Computed values

We ran r²SCAN on Sc₃Pt (P6₃/mmc) and found that its conventional cell volume is 160.3 Å³ and its number of atoms in the cell is 8. We ran r²SCAN on Cu₂Au₂Sn (P3m1) and found that its conventional cell volume (5 atoms) is 86.06 Å³. When MnCo2Pd4Pt (Fmm2) is calculated with PBEsol, the conventional cell volume is 437.0 Å³, the number of atoms in the cell is 32 and the volume per atom is 13.66 Å³. We ran r²SCAN on FeNiSb₂ (Pnnm) and found that its conventional cell volume is 145.1 Å³ and its number of atoms in the cell is 8.